Simulation summary

Formula  Symmetry  System  Method  Remark  Result
C₁₀H₁₇N₃O₄  No. 4  -  r2SCAN with spin–orbit coupling  -  VB spin splitting 2 meV; spin splitting ΔCB 0.00 meV
Cs₂SeO₃  No. 164  -  r2SCAN  -  average electron effective mass 2.80 mₑ
SrBiO₃  No. 15  -  r2SCAN  -  m*_DOS (electrons) 0.66 mₑ; effective conduction band density of states (300 K) 1.4e+19 per cm³; E_CB2 − E_CB1 1.03 eV; effective mass of holes 1.1 mₑ; mdh* 4.2 mₑ; VB effective density of states at 300 K 2.1e+20 per cm³
TiNb2Pt4Al  R-3m  -  HSE06  -  minimum optical phonon frequency ω_min at the Γ point (imaginary modes negative) 46.96 cm-1
trigonal Bi₂Ge₂Te₅  -  -  r2SCAN+D4  -  shear modulus G 23 GPa; Young's modulus E 55 GPa
FeCo₂Pt₈  No. 12  -  r2SCAN  -  mass per unit volume 18.1 g cm⁻³
Ti5S2  C2/c  -  r2SCAN  -  imaginary part of the interband dielectric function at 0.5 eV 68; imaginary part of the interband dielectric function at 0.75 eV 53; imaginary part of the interband dielectric function at 1 eV 41; imaginary part of the interband dielectric function at 1.25 eV 33; imaginary part of the interband dielectric function at 1.5 eV 30; imaginary part of the interband dielectric function at 2 eV 24
NaScCu2P2  P-3m1  -  r2SCAN  -  shortest Cu–P bond length 2.25 Å; shortest Sc–P bond length 2.80 Å; shortest Na–Cu bond length 3.08 Å
SrMnSbF  P4/nmm  (110) surface, ending in half a plane of MnF over SrSb  r2SCAN  -  isotropic surface stress f (tensile positive) 0.2 N/m
Mn₂CrO₅  No. 13  -  r2SCAN+U  -  ∂Eg/∂p 15.1 meV/GPa; calculated derivative of the band gap with respect to ln V -2.96 eV; calculated volume deformation potential of the minimum direct band gap -2.01 eV; d ln M/d ln V 0.34; K 196 GPa
Ba₄In₂Te₂Se₅  No. 127  -  r2SCAN+rVV10  -  shear modulus G 18.0 GPa; Young's modulus E 45.8 GPa; Poisson ratio 0.27; mass per unit volume 5.65 g cm⁻³; K 33.7 GPa; elastic anisotropy (universal index) 0.20
CoNiSi₄  No. 166  spin-orbit: if heavy  r2SCAN with the coupling to phonons  -  r2SCAN electronic specific heat coefficient γ, including any spin-orbit correction 2.89 mJ/(mol K²)
LiSrBi  No. 194  -  PBEsol  doubtful  mean high-frequency relative permittivity 12.79; directionally averaged long-wavelength refractive index 3.577
Sr₂Ag₆ZnGa  No. 12  -  r2SCAN  -  average Sr Bader charge 1.44 e; average Ag Bader charge -0.48 e; average Zn Bader charge 0.04 e; average Ga Bader charge -0.05 e
C15 NdPt₂(111)/orthorhombic AuSn₄(010) interface  -  -  r2SCAN+rVV10  -  separation work 2.46 J m-2; shortest interfacial contact distance 2.60 Å; contact potential difference -0.320 eV
SrPdIn₄(010) surface  No. 63  -  r2SCAN  -  electron work function 4.03 eV
Ca₂SeAt₂  No. 166  -  r2SCAN+rVV10  -  EFG Vzz (Ca) 0.015 ×10²¹ V/m²; asymmetry parameter of the electric field gradient at Ca 0.00; absolute value of eQV_zz/h at the calcium nucleus 0.015 MHz; highest Ca NQR frequency 0.003 MHz; EFG Vzz (Se) -3.18 ×10²¹ V/m²; asymmetry parameter of the electric field gradient at Se 0.00
HfSnO₄  No. 65  -  HSE06  -  Voigt–Reuss–Hill shear modulus 105.4 GPa; Young's modulus E in the Hill approximation 272.4 GPa; isotropic Poisson ratio (VRH) 0.292; longitudinal sound speed in the polycrystalline material 6.652 km s⁻¹; speed of sound (shear waves, polycrystal) 3.605 km s⁻¹; Debye characteristic temperature from elastic data 518.5 K
V₂O₅  No. 14  -  r2SCAN+rVV10  -  3d-projected electron count per V site in the occupied bands 2.9; barycentre of the filled part of the V 3d band referenced to the valence band edge Ev -3.25 eV; 2p-projected electron count per O site in the occupied bands 4.7; barycentre of the filled part of the O 2p band referenced to the valence band edge Ev -2.29 eV
MnCo₂InC  No. 123  -  r2SCAN  -  reflectance at 450 nm 40 %; reflectance at 550 nm 46 %; reflectance at 633 nm 47 %; reflectance at 650 nm 48 %
interface of In₀.₀₆₂₅Al₀.₈₁₂₅Ga₀.₁₂₅As with Al₀.₉₃₇₅Ga₀.₀₆₂₅As₀.₈₁₂₅Sb₀.₁₈₇₅, pseudomorphic on GaAs(110)  -  -  HSE06 with spin–orbit coupling  -  conduction band offset of Al₀.₉₃₇₅Ga₀.₀₆₂₅As₀.₈₁₂₅Sb₀.₁₈₇₅ with respect to In₀.₀₆₂₅Al₀.₈₁₂₅Ga₀.₁₂₅As -0.161 eV; valence band offset of In₀.₀₆₂₅Al₀.₈₁₂₅Ga₀.₁₂₅As with respect to Al₀.₉₃₇₅Ga₀.₀₆₂₅As₀.₈₁₂₅Sb₀.₁₈₇₅ -0.277 eV; calculated band gap of In₀.₀₆₂₅Al₀.₈₁₂₅Ga₀.₁₂₅As 1.898 eV; calculated band gap of Al₀.₉₃₇₅Ga₀.₀₆₂₅As₀.₈₁₂₅Sb₀.₁₈₇₅ 1.460 eV
Hf5Al11  P4mm  -  r2SCAN  -  calculated band gap Eg 0.00 eV
Rb₂AgCl₃(100) surface  No. 62  Rb-terminated, with Cl (out of AgCl), Rb, Cl, Ag (out of AgCl) and Cl beneath, from the bulk band edges  HSE06  -  conduction band minimum below the vacuum level 0.58 eV
Cs₅PuO₆  No. 12  -  r2SCAN  -  cell volume per atom 23.5 Å3/atom